Formula, Space group, Method, Result
N2 O1 Si2, No. 36, PBE, conventional cell volume 241.9 Å³; number of formula units Z 4
Cr1 Mn7 O12, No. 15, r²SCAN+U, unit cell volume (Z = 4) 841.6 Å³; volume per atom 10.52 Å³
Cd1 Te4 Zn3, No. 115, r²SCAN+D4, cell volume 238.1 Å³; number of formula units Z 1
K2HfI6, R-3, r²SCAN+D3(BJ), "cell volume (hexagonal axes, Z = 3) 1111 Å³"
Au1 Ba1 Mg1, No. 187, LDA, conventional cell volume 85.78 Å³; number of formula units Z 1
MgAl2O4 spinel, No. 227, "PBEsol, at 300 K with vibrations, on the crystal relaxed again in that", unit cell volume 539.3 Å³; number of formula units Z 8
Sr4O2TeSe, Amm2, HSE06, unit-cell volume (16 atoms) 433.5 Å³; volume per atom 27.09 Å³
Au1 Ca1 La1 Zn1, No. 216, r2SCAN, unit cell volume (Z = 4) 404.1 Å³; volume per atom 25.26 Å³
Cs3 O6 Se2 Tl1, No. 164, r2SCAN, unit cell volume 286.9 Å³; number of formula units Z 1
Cs2 I2 K2 O1, No. 139, r2SCAN, cell volume (Z = 2) 566.9 Å³
Bi2 Pd1 Sn1, No. 65, PBEsol, unit cell volume 213.5 Å³; number of formula units Z 2
Ba3 Na1 Nb1 O6, No. 167, r2SCAN, cell volume V (hexagonal axes) 1094 Å³; number of formula units Z 6